Calculated properties

* Cu2SnS2 [Pm]: r2SCAN K/G 3.12, longitudinal speed of sound 3.35 km/s, transverse sound velocity 1.59 km/s, Debye velocity 1.79 km/s, Debye temperature θD 196 K, κL,min 0.49 W/mK
* PbFCl-type barium fluoroiodide, evaluated at temperature T = 300 K: r²SCAN+rVV10 median MFP of heat-carrying phonons 10 nm, thermal-conductivity-weighted median phonon group velocity 1.6 km/s, median lifetime of heat-carrying phonons 6.8 ps
* BiCoIrO6 [P42nm], at 300 K: r²SCAN+U lattice thermal conductivity along the a axis 10 W/mK, lattice thermal conductivity along [010] 10 W/mK, lattice thermal conductivity along the c axis 11 W/mK
* Zr-Pt-Zn compound Zr5PtZn4 [P4/mmm, No. 123]: r2SCAN imaginary part of the interband dielectric function at 3 eV 12, imaginary part of the interband dielectric function at 5 eV 9.2
* TcAuAl2 [P4/mmm]: r2SCAN unsigned quadrupole coupling constant (QCC) of Al 7.46 MHz, highest nuclear quadrupole resonance frequency of aluminum 2.04 MHz
* La3PbC [Pm-3m]: r2SCAN K0 64 GPa
* tungsten nickel phosphide WNiP2 [P63/mmc, No. 194]: r2SCAN calculated band gap with SOC 0.00 eV
* La3YSc4O12 [Pm], holes: HSE06 + spin-orbit coupling (PF/τ)_max (300 K) 13 ×10¹⁰ W/(m K² s), (PF/τ)_max (600 K) 20 ×10¹⁰ W/(m K² s), (PF/τ)_max (900 K) 20 ×10¹⁰ W/(m K² s)